First-principles data

Cs2SrF4 (space group I4/mmm)
functional: r²SCAN+rVV10
unit cell volume (14 atoms): 327.3 Å³
volume per atom: 23.38 Å³